Simulation summary

We ran r²SCAN on intermetallic CuAuSn (space group I4/mmm) and found that its phonon cut-off frequency ν_max is 191 cm-1, its phonon band center is 102 cm-1, its first-moment Debye temperature is 196 K, its width of the largest phonon bandgap is 0 cm-1, its E_ZPE is 19.0 meV/atom and its constant-volume specific heat (Cv, 298 K) is 0.193 J/g·K.

We ran r2SCAN+U on FeP2O7 (space group P21/m) and found that its plasma energy is 1.13 eV, its root mean square (RMS) electron velocity on the Fermi surface is 1.33 ×10⁵ m/s, its ρ0 × λ is 54.9 ×10⁻¹⁶ Ω m², its lowest plasma frequency ωp is 0.56 eV, its plasma frequency along the direction where it is highest is 1.69 eV and its resistivity × MFP along the best axis is 24.9 ×10⁻¹⁶ Ω m².

We ran r²SCAN on Y3HfRu4 (space group P4/mmm) and found that its computed Eg (with SOC) is 0.00 eV.

When K3Rb3Se4S2 (space group P-62m) is calculated with r2SCAN+rVV10 shifted to the HSE06 gap, the ordinary refractive index at 589 nm is 1.81 and the c-axis refractive index at 589 nm is 2.16.

When indium tantalum selenide (InTaSe2) (space group P-6m2) is calculated with r²SCAN, the theoretical density is 7.87 g/cm^3, the E_compound − E_competing phases is -11 meV/atom and the DOS(EF) is 0.39 per eV per atom.

When amorphous Ge12Sb11Se51.6S25.4 is calculated with a learned potential, the mass per unit volume is 3.882 g/cm^3 and the number density (ρN) is 32.933 atoms/nm³.

We ran r²SCAN on intermetallic FePd7 (space group Fm-3m) (remark: metallic, and in good metals electrons carry most of the heat) and found that its B/G ratio is 3.02, its longitudinal speed of sound is 4.87 km s⁻¹, its transverse sound velocity is 2.34 km s⁻¹, its mean sound velocity vm is 2.63 km s⁻¹, its Debye temperature TD is 319 K and its theoretical minimum κL is 0.89 W m⁻¹ K⁻¹.

When Sc on Hf's site next to Ti on Hf's site in HfO2 (space group Pca21) is calculated with HSE06 (remark: the host may rearrange around Sc_Hf–Ti_Hf(+2); the host may rearrange around Sc_Hf(+1)), the binding energy Eb (energy cost of separating the pair) for Sc_Hf^{•} + Ti_Hf^{•} ⇌ (Sc_Hf-Ti_Hf)^{••} is 0.08 eV.

We ran r²SCAN on Sc7As3 (space group P63mc) and found that its plasma energy is 1.06 eV, its root mean square (RMS) electron velocity on the Fermi surface is 1.41 ×10⁵ m/s, its ρ0 × λ is 68.4 ×10⁻¹⁶ Ω m², its lowest plasma frequency ωp is 0.77 eV, its plasma frequency along the direction where it is highest is 1.47 eV and its resistivity × MFP along the best axis is 37.1 ×10⁻¹⁶ Ω m².

When intermetallic BaBi3 (space group Cmcm) is calculated with r2SCAN+rVV10, the reflectivity (450 nm) is 48 %, the reflectivity (550 nm) is 61 %, the reflectivity (633 nm) is 66 % and the reflectivity (650 nm) is 67 %.

We ran r2SCAN+rVV10 on In2ZnTeS3 (space group P3m1) (orbitals: In S Te Zn) and found that its single-layer E_vac − E_VBM (E_vac − EF for a metal) is 4.745 eV, its vacuum potential step across an isolated monolayer is 1.83 eV, its computed bandgap difference ΔEg (isolated layer minus bulk crystal) is 0.00 eV, its net sheet magnetisation of a free-standing layer is 0 μB per nm² and its exfoliation energy is 25.1 meV/Å².

We ran r2SCAN + SOC on intermetallic MgTiRhAl (space group F-43m) (remark: The undoped crystal's own electrons and holes change the coefficient by 10 μV/K or more up to 10¹⁸ per cm³ at 600 K and up to 10¹⁹ at 900 K, and the second set's often at heavier doping and lower temperature too. Those values hang on the gap, and on giving electrons and holes the same relaxation time. HSE06 gives these bands a gap of 1.11 eV) and found that its intrinsic conductivity normalised by the relaxation time τ at 600 K is 0.0066 ×10¹⁸ per Ω m s and its intrinsic conductivity normalised by the relaxation time τ at 900 K is 0.19 ×10¹⁸ per Ω m s.

We ran r²SCAN on double perovskite IrZnLa2O6 (remark: may be too low, without LO-TO splitting) and found that its phonon cut-off frequency ν_max is 666 cm-1.

When CuAgGa2Br8 (space group C2) (at 6 GPa) is calculated with r²SCAN (remark: doubtful: two programs disagree under PBEsol), the mean nearest-neighbour (NN) spacing is 2.346 Å.

We ran r²SCAN on the (21-34) facet of lanthanum molybdenum oxide (La6MoO12) (space group R-3) (terminated by 2 O over La6MoO8, from the bulk band edges) and found that its surface electron affinity (EA) is 2.29 eV.

When SrSn0.5Ti0.5O3/YGaO3 on SrTiO3(001) is calculated with a dielectric-dependent hybrid + SOC, the barrier height for holes going from the first layer to the second layer is -0.229 eV, the computed Eg(first layer) is 5.305 eV and the computed Eg(second layer) is 5.972 eV.